Computed values

Rb4PdS (space group No. 141)
functional: r2SCAN+rVV10
hole mass in the heaviest direction: 2.39 mₑ
holes' distance to the next band at their edge: 0.78 eV
electrons' least distance to the next band, among the states near their edge: 0.53 eV
holes' least distance to the next band, among the states near their edge: 0.66 eV
mean mass of the heavier carrier: 1.62 mₑ

GaScN2 (space group No. 160), using the GaAlN2 cell parameters
functional: PBEsol
mean distance to the nearest neighbour: 1.890 Å
mean distance from the Sc site to its 4 nearest neighbours: 1.961 Å

Ti3HfCN3 (space group No. 99)
functional: PBEsol
remark: without LO-TO splitting
highest zone-center phonon: 639 cm-1

ScPt2Ga (space group Fm-3m)
functional: r2SCAN
volume: 16.2 Å³/atom